DFT results

crystal	theory	remark	result
cubic PtSn2 (110)/cubic ZnS (110) interface	r²SCAN+rVV10	this method failed a lab check: work of separation	W_sep 0.497 J m-2
Fm-3m Au(111) on R-3m MgAl2Se4(0001), fit 2	r²SCAN+rVV10	this method failed a lab check: work of separation	W_sep 0.442 J m-2
fcc Pb (110)/tetragonal SrCu2O2 (100) interface	r²SCAN+rVV10	this method failed a lab check: work of separation	W_sep 0.815 J m-2
rock-salt HoN (100)/trigonal CaIr2P2 (10-10) interface	r²SCAN+rVV10	-	W_sep 1.59 J m-2; minimum distance across the interface d_min 2.02 angstrom; interfacial dipole energy -0.52 eV
rhombohedral YOF (0001)/tetragonal BaO2 (001) interface	r²SCAN+rVV10	-	W_sep 0.343 J m-2; minimum distance across the interface d_min 2.55 angstrom; interfacial dipole energy -0.0343 eV
L10 MnPt (110)/monoclinic SrNb2O6 (010) interface	r²SCAN+rVV10	this method failed a lab check: work of separation	W_sep 1.28 J m-2
I4/mmm WSi2(110) on P4/mmm FePt(101)	r²SCAN+rVV10	-	W_sep 4.15 J m-2; minimum distance across the interface d_min 2.50 angstrom; ΔΦ (WSi2 relative to FePt) -0.48 eV
cubic CaO (100)/orthorhombic ZnGeN2 (010) interface	r²SCAN+rVV10	-	W_sep 0.94 J m-2; minimum distance across the interface d_min 1.83 angstrom; interfacial dipole energy -1.93 eV
monoclinic V2O5 (001)/rhombohedral TlBiS2 (0001) interface	r²SCAN+rVV10	-	W_sep 0.49 J m-2; minimum distance across the interface d_min 2.81 angstrom; interfacial dipole energy 2.78 eV
orthorhombic CuSbS2 (001)/tetragonal PbTiO3 (100) interface	r²SCAN+rVV10	-	W_sep 0.549 J m-2; minimum distance across the interface d_min 1.98 angstrom; interfacial dipole energy 0.462 eV
I41/a BaMoO4(001) on F-43m TiCoSb(100)	r²SCAN+rVV10	-	W_sep 1.53 J m-2; minimum distance across the interface d_min 2.06 angstrom; interfacial dipole energy -0.53 eV
Pm-3m BaMoO3(111) on P63/mmc Ru(0001)	r²SCAN+rVV10	-	W_sep 3.60 J m-2; minimum distance across the interface d_min 2.28 angstrom; ΔΦ (BaMoO3 relative to Ru) -1.06 eV
tetragonal InGaP2 (100) [zincblende (110)]/cubic SrSe (100) interface	r²SCAN+rVV10	-	W_sep 0.438 J m-2; minimum distance across the interface d_min 2.82 angstrom; interfacial dipole energy 1.35 eV
hexagonal Ti3Se4 (11-20)/orthorhombic BaGeO3 (001) interface	r²SCAN+rVV10	this method failed a lab check: work of separation	W_sep 0.58 J m-2
loellingite FeAs2 (010)/hexagonal ZnO (11-20) interface	r²SCAN+rVV10	-	W_sep 0.99 J m-2; minimum distance across the interface d_min 1.81 angstrom; interfacial dipole energy 0.34 eV
orthorhombic Tl2BeF4 (100)/cubic MgAl2O4 (111) interface	r²SCAN+rVV10	-	W_sep 2.16 J m-2; minimum distance across the interface d_min 1.85 angstrom; interfacial dipole energy 1.13 eV